(TiO2)0.85(PbO)0.15 glass / r2SCAN+rVV10 (remark: a learned potential made the glass) / 300 K min. thermal conductivity (Cahill-Pohl) 1.0 W/m-K / Cahill–Pohl κ_min(T → ∞) 1.2 W/m-K / longitudinal wave velocity 5.42 km/s / transverse sound velocity 2.78 km/s
LaHg2 (No. 191) / r²SCAN / incompressibility 58 GPa
Sr2MgSb2 (Cmc21), at 600 K / r2SCAN+rVV10 / a-axis phonon thermal conductivity κ_ph 1.3 W/m-K / lattice contribution to the b-axis thermal conductivity 0.82 W/m-K / c-axis phonon thermal conductivity k_ph 1.0 W/m-K
hafnon (HfSiO4), F–vacancy defect pair (F_{O}–Va_{Si}) / HSE06 (remark: the host may rearrange around F_O–v_Si(+2); a lower state of F_O–v_Si(+2) may be missing; F_O–v_Si can rearrange into a lower defect; shallow levels aren't counted) / most positive stable net charge 2 e
Bi2Ir2O7 pyrochlore / LDA / near-Fermi-level density of states (DOS, window half-width ≈ 0.4 eV) 0.326 states/eV per atom
Ba5La3Te8 (No. 166) / r2SCAN+rVV10 / modulus of rigidity 22.6 GPa / Young's modulus 57.4 GPa / Poisson's coefficient ν 0.27 / D_calc 5.68 g/cm^3 / bulk modulus of elasticity 41.7 GPa / universal elastic anisotropy index 2.5
MgZrPd2Cu2Al2 (No. 115) / r²SCAN / small-sphere absorption in water over the 400–700 nm range 18 μm²/μm³ / small-sphere absorption in water over the 700–1350 nm range 6.6 μm²/μm³
beta-LiSn / PBEsol with spin–orbit coupling / Drude plasma energy 4.7 eV / rms Fermi velocity 0.86 ×10⁶ m/s / density of states at the Fermi level for both spins 0.23 per eV per atom / λ_ep 0.41 / transport e-ph coupling strength (λ_tr) 0.40 / phonon energy ħω where cumulative λ_tr(ω) reaches λ_tr/2 9.2 meV
HfW2B3 (No. 62) / r²SCAN / E_form -0.6 eV atom⁻¹
CaLa2Au (No. 99) / r²SCAN / number of electrons in occupied 5d states per La atom 2.4 / lanthanum 5d band centre (filled states only, Fermi level at zero) -0.98 eV / number of electrons in occupied 4f states per La atom 0.1 / lanthanum 4f band centre (filled states only, Fermi level at zero) -0.96 eV / number of electrons in occupied 5d states per Au atom 9.7 / gold 5d band centre (filled states only, Fermi level at zero) -4.79 eV
BaZrSiO5 (No. 15) / vdW-DF / effective mass of electrons 1.13 m0
Cs2Pb(CO3)2 (No. 166) / r²SCAN / average volume per atom 18 Å³/atom